Computed values

Rb2NiF6 (space group Fm-3m) / r2SCAN+rVV10 / density 4.00 g/cm³ / energy relative to the most stable decomposition products -113 meV atom⁻¹ / cohesion energy 3.85 eV/atom
titanium molybdenum antimonide (Ti5MoSb2) (space group Pmmm, orthorhombic) / DFT (PBEsol) / density 7.15 g/cm³ / electronic density of states at the Fermi level N(EF) 1.38 per eV per atom
ordered K0.5Li0.5NiO2 (space group Cmcm, orthorhombic) / r2SCAN+U / density 4.72 g/cm³ / energy relative to the most stable decomposition products 40 meV atom⁻¹
strontium manganese iron oxide (Sr4Mn2Fe2O9) (space group I4mm, tetragonal) / DFT (r2SCAN) / density 5.30 g/cm³ / energy relative to the most stable decomposition products 78 meV atom⁻¹ / cohesion energy 5.26 eV/atom / electronic density of states at the Fermi level N(EF) 0.04 per eV per atom
sodium lithium nitride (NaLi2N) (space group Fm-3m, cubic) / DFT (r2SCAN) / density 2.24 g/cm³ / cohesion energy 2.29 eV/atom
ordered KW1.5Mo1.5Se3 (space group Pm, monoclinic) / r2SCAN+rVV10 / density 7.27 g/cm³ / energy relative to the most stable decomposition products -1 meV atom⁻¹ / cohesion energy 5.09 eV/atom / electronic density of states at the Fermi level N(EF) 0.00 per eV per atom
lithium magnesium cobalt oxide (LiMg5Co2O8) (space group Immm, orthorhombic) / r2SCAN+U / density 4.24 g/cm³
bismuth telluride (Bi2Te) (space group P-3m1, trigonal) / DFT (r2SCAN) / density 8.89 g/cm³ / energy relative to the most stable decomposition products 161 meV atom⁻¹ / cohesion energy 2.27 eV/atom / electronic density of states at the Fermi level N(EF) 0.63 per eV per atom